{"formula": "YSc4GaN6", "sg": "P2/m", "xc": "DFT-PBEsol", "volume of the conventional unit cell (Z = 1) [Å³]": 138.0}
{"formula": "SnIrSe₄", "sg": "P1̄, no. 2", "xc": "rVV10", "volume of the conventional unit cell (6 atoms) [Å³]": 146.1}
{"formula": "Cu2As2O7", "sg": "C2/c", "xc": "r2SCAN+U", "volume of the conventional unit cell (44 atoms) [Å³]": 551.3, "volume per atom [Å³]": 12.53}
{"formula": "Zn₃Zr₂Hf", "sg": "I4/mmm, no. 139", "xc": "DFT-PBEsol", "volume of the conventional unit cell [Å³]": 423.0, "number of atoms in the cell": 24}
{"formula": "AuSrSi", "sg": "P6₃/mmc, no. 194", "xc": "TM", "volume of the conventional unit cell [Å³]": 144.1, "number of atoms in the cell": 6}
{"formula": "ScS", "sg": "P6₃/mmc, no. 194", "xc": "DFT-r2SCAN", "volume of the conventional unit cell [Å³]": 72.12, "number of formula units Z": 2, "volume per atom [Å³]": 18.03}
{"formula": "Pd₅Mn", "sg": "Cmmm, no. 65", "xc": "mBEEF", "volume of the conventional unit cell (12 atoms) [Å³]": 176.9}
{"formula": "NaYSSe", "sg": "Cmmm, no. 65", "xc": "DFT-r2SCAN", "volume of the conventional unit cell [Å³]": 383.4, "number of atoms in the cell": 16}
{"formula": "CuPF₄", "sg": "R3̄m, no. 166", "xc": "DFT-r2SCAN", "volume of the conventional unit cell (hexagonal axes) [Å³]": 216.2, "number of formula units Z": 3}
{"formula": "Bi₃Ga₃Cd₃SeS₂", "sg": "Cm, no. 8", "xc": "DFT-HSE06", "volume of the conventional unit cell [Å³]": 703.0, "number of atoms in the cell": 24}
{"formula": "MgTiO3", "sg": "P4mm", "xc": "DFT (LDA)", "volume of the conventional unit cell (5 atoms) [Å³]": 58.71}
{"formula": "Fe3Pt", "sg": "P63/mmc", "xc": "DFT-r2SCAN", "volume of the conventional unit cell (8 atoms) [Å³]": 105.8}
{"formula": "BiY2FeO6", "sg": "R3", "xc": "r2SCAN+rVV10", "remark": "not the ground state", "volume of the conventional unit cell (hexagonal axes) [Å³]": 413.5, "number of formula units Z": 3}
{"formula": "Ru₂LaAsSi", "sg": "I4mm, no. 107", "xc": "DFT-r2SCAN", "volume of the conventional unit cell (10 atoms) [Å³]": 181.9, "volume per atom [Å³]": 18.19}
{"formula": "Mg6S5Se", "sg": "P3m1", "xc": "DFT-PBEsol", "volume of the conventional unit cell (Z = 1) [Å³]": 277.3}
{"formula": "vulcanite CuTe", "sg": "Pmmn, no. 59", "xc": "BLYP", "volume of the conventional unit cell [Å³]": 208.4, "number of formula units Z": 2, "volume per atom [Å³]": 52.09}
{"formula": "Al₃In", "sg": "Pmmm, no. 47", "xc": "DFT-PBE", "volume of the conventional unit cell [Å³]": 77.61, "number of formula units Z": 1}
{"formula": "GdCd₄O₁₀B₃", "sg": "Cm, no. 8", "xc": "rVV10", "volume of the conventional unit cell (36 atoms) [Å³]": 447.8}
{"formula": "Y3Sc2GaN6", "sg": "P2/m", "xc": "DFT-PBEsol", "volume of the conventional unit cell (Z = 1) [Å³]": 152.8}
{"formula": "Pt₂Cu₂Ag₃", "sg": "Fmmm, no. 69", "xc": "EAM (force field)", "remark": "doubtful: it relaxed to a cell whose proportions differ from the given one's by over 8%", "volume of the conventional unit cell (28 atoms) [Å³]": 408.1}
{"formula": "Sn₂InAlBa₄Sb₂", "sg": "Pm, no. 6", "xc": "DFT-PBEsol", "volume of the conventional unit cell [Å³]": 358.0, "number of formula units Z": 1, "volume per atom [Å³]": 35.80}
{"formula": "SnInAgSe₄", "sg": "I4̄, no. 82", "xc": "r2SCAN+rVV10", "volume of the conventional unit cell [Å³]": 397.5, "number of atoms in the cell": 14}
{"formula": "KCaBO3", "sg": "C2/c", "xc": "r2SCAN0", "volume of the conventional unit cell (24 atoms) [Å³]": 318.7, "volume per atom [Å³]": 13.28}
{"formula": "tetradymite-type Sb₂Te₂S", "sg": "R3̄m, no. 166", "xc": "rVV10", "volume of the conventional unit cell (hexagonal axes) [Å³]": 467.4, "number of formula units Z": 3, "volume per atom [Å³]": 31.16}
{"formula": "AlPtRhHf", "sg": "I4̄m2, no. 119", "xc": "DFT-r2SCAN", "volume of the conventional unit cell (8 atoms) [Å³]": 125.9}
{"formula": "Ag₃PS₄", "sg": "Pmn2₁, no. 31", "xc": "PET-OMAD-S (machine-learned potential)", "volume of the conventional unit cell (16 atoms) [Å³]": 327.6, "volume per atom [Å³]": 20.47}
{"formula": "TaTiHf₄Sc₂N₁₀", "sg": "Cm, no. 8", "xc": "DFT-r2SCAN", "volume of the conventional unit cell (36 atoms) [Å³]": 411.1, "volume per atom [Å³]": 11.42}
{"formula": "NpAs₂", "sg": "P4/nmm, no. 129", "xc": "DFT-PBE", "volume of the conventional unit cell [Å³]": 127.6, "number of formula units Z": 2}
{"formula": "BaH₄O₂BrCl", "sg": "Cm, no. 8", "xc": "DFT-PBEsol", "volume of the conventional unit cell (18 atoms) [Å³]": 401.8}
{"formula": "Mo₄Ta₈AsS₂₃", "sg": "Cm, no. 8", "xc": "DFT-r2SCAN", "volume of the conventional unit cell (72 atoms) [Å³]": 1438}
{"formula": "Hf₃TeSe₅", "sg": "P31m, no. 157", "xc": "r2SCAN+rVV10", "volume of the conventional unit cell [Å³]": 238.0, "number of formula units Z": 1, "volume per atom [Å³]": 26.44}
{"formula": "Lu₂C", "sg": "R3̄m, no. 166", "xc": "HISS", "volume of the conventional unit cell (hexagonal axes, Z = 3) [Å³]": 188.0, "volume per atom [Å³]": 20.89}